r²SCAN predicts that neutral Al on the P site (next to 4 In) in AlIn3N2P2 (No. 156) (32 atoms per supercell) has a density of states within about 0.4 eV of the Fermi level of 0.062 states/eV per atom.

LDA gives Y at the Zr position (11-fold site) in SnZr4 (No. 74) (12.5% Y substitution) a density of states within about 0.4 eV of the Fermi level of 1.167 states/eV per atom.

LDA predicts that O at the N position in U2N2Te (No. 139) (substitution level 1/10) has a density of states within about 0.4 eV of the Fermi level of 1.846 states/eV per atom, a spin polarisation near the Fermi level of 81.66 %, a net spin moment of the cell of 20.89 μB and a largest spin moment on one atom of 1.558 μB.

PBEsol predicts that a neutral Nb vacancy in HfNbAu (P4/nmm) (24-atom cell) has a density of states within about 0.4 eV of the Fermi level of 0.729 states/eV per atom.